Calculated properties

We ran r²SCAN on Zn7Ga (Fm-3m) and found that its Zn 3d PDOS per atom integrated over occupied states is 10, its Zn 3d-band center vs. EF (occupied states) is -7.88 eV, its Ga 4s PDOS per atom integrated over occupied states is 1.7, its Ga 4s-band center vs. EF (occupied states) is -6.76 eV, its Ga 4p PDOS per atom integrated over occupied states is 3.4 and its Ga 4p-band center vs. EF (occupied states) is -4.36 eV. When C14H19N (P-1) is calculated with r2SCAN+rVV10, the electric field gradient (EFG) Vzz at nitrogen nuclei is -10.7 ×10²¹ V/m², the quadrupole asymmetry parameter for nitrogen is 0.18, the N quadrupolar coupling constant CQ (absolute value) is 5.29 MHz and the highest nuclear quadrupole resonance frequency of nitrogen is 4.21 MHz. We ran r2SCAN+U on double perovskite Ba2NiMoO6 (Fm-3m) (at 600 K) and found that its lattice thermal conductivity is 3.3 W/m·K, its κ_lat without phonon-isotope scattering is 3.3 W/m·K, its lattice thermal conductivity at a grain size of 100 nm is 2.6 W/m·K, its phonon thermal diffusivity is 1.1 mm²/s, its isochoric heat capacity Cv is 2.97 MJ/(m³ K) and its heat-capacity-weighted mean anharmonic linewidth relative to frequency (%) is 3.5. When the (001) surface of BaW2TeO9 (P21) (ending in Ba over O) is calculated with r²SCAN, the direction-averaged surface stress (tensile positive) is 0.3 N/m.